Simulation summary

I41md NbAs(001) on P-421m BaSe3(001) was studied in r²SCAN+rVV10, where its shortest nearest-neighbor distance across the interface equals 2.57 Å.
the hexagonal BeO(10$\bar{1}$0)/tetragonal PbTiO$_3$(210) interface was studied in r²SCAN+rVV10, where its shortest nearest-neighbor distance across the interface equals 1.59 Å and its interface dipole potential step ΔV equals 0.23 eV.
the cubic Ag(111)/cubic Rb$_2$S(110) interface, lattice match 3 was studied in r²SCAN+rVV10, where its shortest nearest-neighbor distance across the interface equals 2.61 Å and its interface dipole potential step ΔV equals 2.40 eV.
the hexagonal Ti$_3$Al(0001)/cubic MgAl$_2$O$_4$(111) interface was studied in r²SCAN+rVV10, where its shortest nearest-neighbor distance across the interface equals 2.01 Å and its interface dipole potential step ΔV equals 4.09 eV.
Within r²SCAN+rVV10, the cubic Mo(110)/tetragonal ZrSiO$_4$(100) interface, lattice match 4 is found to have a shortest nearest-neighbor distance across the interface of 2.04 Å and an interface dipole potential step ΔV of 0.495 eV.
the tetragonal ZnSnP$_2$(100)/cubic ZnGa$_2$O$_4$(100) interface was studied in r²SCAN+rVV10, where its shortest nearest-neighbor distance across the interface equals 1.90 Å.
Within r²SCAN+rVV10, P3221 SiO2(01-11) on P63mc CdS(11-20) is found to have a shortest nearest-neighbor distance across the interface of 2.06 Å.
Within r²SCAN+rVV10, the cubic Ir$_2$P(111)/hexagonal WSe$_2$(0001) interface is found to have a shortest nearest-neighbor distance across the interface of 2.61 Å and an interface dipole potential step ΔV of 0.57 eV.
the hexagonal Mg(0001)/rhombohedral AlF$_3$(0001) interface was studied in r²SCAN+rVV10, where its shortest nearest-neighbor distance across the interface equals 1.96 Å and its interface dipole potential step ΔV equals -2.46 eV.
Within r²SCAN+rVV10, the hexagonal NbAu$_2$(10$\bar{1}$0)/orthorhombic Al$_2$TiO$_5$(010) interface is found to have a shortest nearest-neighbor distance across the interface of 2.05 Å and an interface dipole potential step ΔV of -0.798 eV.
Within r²SCAN+rVV10, the tetragonal ZnSnSb$_2$(100)/tetragonal CuInTe$_2$(001) interface, lattice match 2 is found to have a distance between the closest film and substrate atoms of 2.51 Å.
Within r²SCAN+rVV10, Fm-3m Al(110) on C2/c YNbO4(010) is found to have a shortest nearest-neighbor distance across the interface of 1.82 Å and an interface dipole potential step ΔV of 0.600 eV.
Within r²SCAN+rVV10, the hexagonal TaSi$_2$(10$\bar{1}$0)/tetragonal Sr$_3$Ti$_2$O$_7$(001) interface is found to have a shortest nearest-neighbor distance across the interface of 1.95 Å and an interface dipole potential step ΔV of 2.41 eV.